Calculated properties

1. Ti<sub>3</sub>VC<sub>4</sub>(010) surface (Cmmm, orthorhombic), top layer Ti<sub>2</sub>C<sub>2</sub>, then TiVC<sub>2</sub>: DFT (r2SCAN) work function φ 4.2 eV
2. PbZnSe<sub>2</sub> (P6<sub>3</sub>mc, hexagonal), isolated sheet, N = 3 layers: rev-vdW-DF2 (remark: doubtful: the k-mesh, or the interpolation on it, may be too coarse) work function φ 3.0 eV
3. BaIn<sub>4</sub>Sb<sub>2</sub>(010) surface (C2/m, monoclinic), thickness t = 5.1 Å: hybrid DFT (HSE06) (remark: doubtful) work function φ 3.8 eV
4. Ho6Co2Al (Immm), (101) surface, ending in Co over Ho: DFT (r2SCAN) work function φ 3.3 eV
5. Nb<sub>2</sub>CN(11-20) surface (P-6m2, hexagonal), thickness t = 4.5 Å: hybrid DFT (HSE06) work function φ 4.0 eV
6. Zr<sub>2</sub>As<sub>2</sub>TeSe(011) surface (Imm2, orthorhombic), top layer Se, then As: DFT (r2SCAN) work function φ 5.1 eV
7. CaBi2RhO6 (P21/c), (001) surface, ending in O over O and CaRh: DFT (r2SCAN) work function φ 4.4 eV
8. Zr<sub>3</sub>GaN(010) surface (Cmcm, orthorhombic), top layer half a plane of Ga, then 2 Zr: DFT (r2SCAN) work function φ 4.3 eV
9. MgInGa2 (P4/mmm), (221) surface: DFT (r2SCAN) work function φ 3.9 eV
10. NiAu<sub>2</sub>Zn<sub>2</sub>(001) surface (C2/m, monoclinic), thickness t = 15.9 Å: DFT-LDA work function φ 4.5 eV
11. Sc<sub>3</sub>IrZn<sub>2</sub>(10-10) surface (P-3m1, trigonal): DFT (r2SCAN) work function φ 3.6 eV
12. Zr2Ti3Si4 (P21/c), (010) surface, 10.2 Å film: TM work function φ 3.3 eV
13. Ti<sub>2</sub>NbPd(102) surface (P4/mmm, tetragonal): DFT (r2SCAN) work function φ 4.2 eV
14. ZrNi<sub>4</sub>Ge<sub>2</sub>(210) surface (P4<sub>2</sub>/mnm, tetragonal), spin-unpolarized: DFT (r2SCAN) work function φ 4.3 eV
15. Au<sub>2</sub>Cu<sub>8</sub>Ge, (100)-oriented film, ~13 Å thick, indexed on the ordered crystal's axes, outermost Au replaced by Ag: hybrid DFT (HSE06) work function φ 4.6 eV
16. half-Heusler VFeSb(110) surface: r²SCAN+rVV10 work function φ 4.6 eV
17. Ba<sub>2</sub>GaSnAs(001) surface (P2<sub>1</sub>/m, monoclinic), top layer Ba, then Sn: r²SCAN+rVV10 work function φ 2.2 eV
18. ZrRh4Ir (P4/mmm), (113) surface: DFT (r2SCAN) work function φ 4.7 eV
19. Pt<sub>4</sub>Zn<sub>3</sub>Ga(801) surface (Pmmm, orthorhombic): r²SCAN+rVV10 work function φ 5.0 eV
20. Y<sub>3</sub>MgAgAu<sub>2</sub>Ga<sub>2</sub>(011) surface (Amm2, orthorhombic), top layer Mg, then Au: DFT (r2SCAN) work function φ 3.9 eV
21. Ti<sub>3</sub>N(11-23) surface (R-3c, rhombohedral), top layer 2 Ti, then Ti: DFT (r2SCAN) work function φ 4.1 eV
22. Cu<sub>13</sub>Ta<sub>6</sub>Nb<sub>6</sub>O<sub>36</sub>(100) surface (C2/m, monoclinic): DFT (r2SCAN) work function φ 3.6 eV
23. Ti<sub>4</sub>MoIr<sub>3</sub>(100) surface (I4/mmm, tetragonal): DFT (r2SCAN) work function φ 4.6 eV
24. SrPt2Al (R-3m), (10-11) surface, ending in half a plane of Sr over Pt: DFT (r2SCAN) work function φ 2.8 eV